Simulation summary

LDA run on parascandolaite (KMgF₃) finished: unit cell volume = 59.69 Å³, number of atoms in the cell = 5